Calculated properties

compound	symmetry	theory	remark	result
Sr3Ni4Zn4	I-43m	r²SCAN, from the optical spectrum	-	ħω_p (Drude) 3.20 eV
TaRuO4	Cmmm	revTPSS	doubtful: it includes the strain energy of another functional's geometry	E_form -1.83 eV per atom